Simulation summary

| crystal | space group | method | volume per atom [Å3/atom] |
|---|---|---|---|
| BaZnInBi2 | C2/m | r2SCAN+rVV10 | 33.0 |